Simulation summary

According to DFT (PBEsol), Ge3Si2Sn (space group #12) has a volume of the unit cell (24 atoms) of 567.3 Å³ and a volume per atom of 23.64 Å³.

According to DFT (r2SCAN), HfMoN7Nb5 (space group #107) has a volume of the unit cell (28 atoms) of 302.8 Å³.